Computed values

IrBiS (space group Pca21) | SevenNet-l3i5+D3(BJ) (machine-learned potential) | volume of the unit cell (12 atoms): 231.4 Å³ | volume per atom: 19.28 Å³